orthorhombic Ca10Ge16B6O51 (Pba2) by HSE06+D3 → unit cell volume (166 atoms) 1844 Å³
rhombohedral TaIr3O8 (R-3) by vdW-DF-C09 → unit cell volume (hexagonal axes) 357.4 Å³, number of atoms in the cell 36
GaAl2P3 (P31m) by r2SCAN+D3(BJ)-ATM → volume of the conventional unit cell (Z = 2) 243.2 Å³
monoclinic ordered Si0.5Sn0.25Ge0.25 (Cc) by HSE06 → unit-cell volume 383.0 Å³, number of atoms in the cell 16, volume per atom 23.94 Å³
triclinic Rb2PbO2 (P-1) by r2SCAN → cell volume V (20 atoms) 505.6 Å³
rhombohedral SnGeSi6 (R3) by PBEsol → conventional cell volume (hexagonal axes) 472.9 Å³, number of formula units Z 3
NbFeCo2 (Fm-3m) by r2SCAN → conventional cell volume 209.3 Å³, number of formula units Z 4
tetragonal ordered Hf0.5Zr0.5GeAs (P4mm) by optB88-vdW → volume of the unit cell 116.1 Å³, number of atoms in the cell 6
LaN2 (Fm-3m) by PBEsol → volume of the unit cell 190.4 Å³, number of atoms in the cell 12
monoclinic KFeSiO4 (P21/c) by r2SCAN+U → volume of the conventional unit cell 422.0 Å³, number of formula units Z 4
cubic TiV2 (Fd-3m) by PET-OMat-S (machine-learned potential) → unit cell volume (24 atoms) 359.9 Å³, volume per atom 15.00 Å³
monoclinic HfPtS2Se2 (P2/m) by LDA+SOC → conventional cell volume 124.6 Å³, number of formula units Z 1, volume per atom 20.76 Å³